First-principles data

[r2SCAN+rVV10] tetragonal Ga2GeTe in I-42d, No. 122: conventional cell volume (16 atoms) = 418.4 Å³